Ti3GeN2 (P6_3/mmc, hexagonal) | DFT-LDA | calculated band gap: 0.00 eV
MgLaPd2Ge2, (10-10) film, about 8 Å thick (on the ordered crystal's own axes), with Pt for the outermost Pd | TM | work function Φ: 3.71 eV
Ti2Pt2GeSi (R3m, rhombohedral) | GW (G0W0 from r2SCAN) | calculated band gap: 1.35 eV
MgZnSe2 (Pna2_1, orthorhombic) | DFT (PBEsol) | directionally averaged hole effective mass (harmonic mean): 0.384 m0 | Hill-averaged shear modulus G_H: 19.46 GPa | isotropic Young's modulus in the Voigt–Reuss–Hill (VRH) scheme: 52.25 GPa | ν_VRH: 0.343 | longitudinal wave speed c_L in a polycrystal: 4.377 km s⁻¹
La2Cr2B3 (Cmm2, orthorhombic) | r2SCAN meta-GGA | calculated band gap: 0.00 eV
Na2Mo2O5(SeO3)2 (C2/c, monoclinic) | r2SCAN shifted to the HSE06 gap | zero-frequency electronic refractive index: 2.03 | ion-clamped dielectric constant: 4.12 | refractive index at 589 nm: 2.10 | long-wavelength birefringence: 0.177 | birefringence value (Δn) at λ = 589 nm: 0.196 | Abbe value: 21
K2GeH2 (P-1) | r2SCAN meta-GGA | enthalpy of formation: -0.13 eV/atom
Fe4Rh3Pt2 (C2/m, monoclinic) | r2SCAN meta-GGA | fractional change in magnetic moment per fractional change in volume: 0.39 | inverse volume compressibility: 216 GPa
La3GaSn6 (Cmmm) | r2SCAN meta-GGA | 44 component of the elastic stiffness tensor in Voigt notation: 30.1 GPa | 55 component of the elastic stiffness tensor in Voigt notation: 43.2 GPa | 66 component of the elastic stiffness tensor in Voigt notation: 33.4 GPa
Ag4NiCo2MnO8 (P2/m) | r2SCAN+U, quasi-harmonic to first order | directionally averaged coefficient of linear thermal expansion α_L at room temperature from r2SCAN+U: 10.1 ppm/°C | average linear CTE (300–1000 K, r2SCAN+U): 12.3 ppm/°C | Grüneisen γ (r²SCAN+U, 300 K): 1.62 | r2SCAN+U thermal pressure coefficient at room temperature: 4.51 MPa/K
SbTeSe (C2/m, monoclinic), valence-band holes | HSE06 + spin-orbit coupling | thermoelectric power at 900 K and a carrier density of 1e+18 cm⁻³: -42 μV K⁻¹ | thermoelectric power at 900 K and a carrier density of 1e+19 cm⁻³: 23 μV K⁻¹ | thermoelectric power at 900 K and a carrier density of 1e+20 cm⁻³: 259 μV K⁻¹ | thermoelectric power at 900 K and a carrier density of 1e+21 cm⁻³: 140 μV K⁻¹
Ba4Y2Cu5FeO14 (Cmmm, orthorhombic), (1 3 0) face, outermost layer a half-occupied layer of O, subsurface O, O, O, BaCu and YCu and, on the other side, outermost layer a half-occupied layer of O, subsurface O, O, O, BaCu and YFe | r2SCAN meta-GGA | average surface energy: 1.04 J/m^2 | isotropic part of the mean tensile surface stress: 1.0 N/m
Ba2Cu2PtO6 (R-3m) | r2SCAN meta-GGA | energy above the convex hull: 108 meV atom⁻¹ | E_coh per atom: 4.65 eV/atom | crystal density: 7.25 g/cm3 | formation energy with SOC: -1.520 eV/atom
Zr2FePdBi2 (I-42d, tetragonal), CB electrons | r2SCAN + spin-orbit coupling (remark: The undoped crystal's own electrons and holes change the coefficient by 10 μV/K or more up to 10¹⁸ per cm³ at 600 K and up to 10¹⁹ at 900 K, and the second set's often at heavier doping and lower temperature too. Those values hang on the gap, and on giving electrons and holes the same relaxation time. HSE06 gives these bands a gap of 1.00 eV) | thermoelectric power at 900 K and a carrier density of 1e+18 cm⁻³: -128 μV K⁻¹ | thermoelectric power at 900 K and a carrier density of 1e+19 cm⁻³: -373 μV K⁻¹ | thermoelectric power at 900 K and a carrier density of 1e+20 cm⁻³: -337 μV K⁻¹ | thermoelectric power at 900 K and a carrier density of 1e+21 cm⁻³: -168 μV K⁻¹
Fe(SeO3)F (P21/c) | r2SCAN+U | effective mass of electrons at an angle of 35° to the crystallographic a axis: 24 m0
YTiAs (I4/mmm, tetragonal) | r2SCAN meta-GGA | Y 4d projected DOS at the Fermi level (states/eV per Y atom): 0.80 | Ti 3d projected DOS at the Fermi level (states/eV per Ti atom): 0.84 | As 4s projected DOS at the Fermi level (states/eV per As atom): 0.003 | As 4p projected DOS at the Fermi level (states/eV per As atom): 0.047
Ti8Ru6CuAg (Fmm2, orthorhombic) | DFT (PBEsol) | enthalpy of formation: -0.50 eV/atom
CoNi4Al5 (P4/mmm, tetragonal) | r2SCAN meta-GGA | g(E_F): 0.38 per eV per atom
K3TcO3 (Cmcm, orthorhombic) | r2SCAN meta-GGA | first-neighbor distance r(Tc–O): 1.83 Å | first-neighbor distance r(K–O): 2.69 Å
hexagonal Cd(0001) on a cubic ZrO2(111) substrate | r2SCAN+rVV10 (remark: this method failed a lab check: work of separation) | interface separation energy: 0.46 J/m^2
1T-TiS2, gap: HSE06, wavelength: 248, period: 100, width: 30, height: 150 | Meep, on r2SCAN with the gap of HSE06 | WGP extinction ratio at 248 nm: 38.9 dB | wire grid polarizer transmission (248 nm): 42 %
BaAu2S2 (I41/amd) | r2SCAN+rVV10 | K_0: 42 GPa
Pt3Pb2Se2 (Cmcm, orthorhombic) | r2SCAN meta-GGA | first-neighbor distance r(Pt–Se): 2.43 Å | first-neighbor distance r(Pt–Pb): 2.77 Å
PdIrSe6 (P-1) | HSE06 hybrid DFT | calculated band gap: 0.79 eV